- Cd4ZnS4Se in R3m: DFT-PBEsol elastic stiffness coefficient c13 43.49 GPa, elastic stiffness coefficient c33 102.2 GPa, elastic stiffness coefficient c44 16.39 GPa, Poisson's ratio from the Hill-averaged bulk and shear moduli 0.360, v_L (polycrystal) 4.203 km/s, isotropic aggregate V_S 1.968 km/s
- FeCo5Pd2 in P3m1, no. 156: DFT-PBEsol elastic stiffness coefficient c13 132.5 GPa, elastic stiffness coefficient c33 384.2 GPa, elastic stiffness coefficient c44 33.80 GPa, largest local spin magnetic moment μ_spin 2.689 μB, Poisson's ratio from the Hill-averaged bulk and shear moduli 0.374, v_L (polycrystal) 5.515 km/s
- CsMg2Cd2As3 in P4mm, no. 99: DFT-PBEsol elastic stiffness coefficient c13 13.96 GPa, elastic stiffness coefficient c33 38.21 GPa, elastic stiffness coefficient c44 11.92 GPa, Poisson's ratio from the Hill-averaged bulk and shear moduli 0.246, v_L (polycrystal) 3.303 km/s, isotropic aggregate V_S 1.916 km/s
- Cs2SrCdBi2 in P-4m2, no. 115: DFT-HSE06 elastic stiffness coefficient c13 9.31 GPa, elastic stiffness coefficient c33 21.85 GPa, elastic stiffness coefficient c44 5.79 GPa, Poisson's ratio from the Hill-averaged bulk and shear moduli 0.269, v_L (polycrystal) 2.207 km/s, isotropic aggregate V_S 1.241 km/s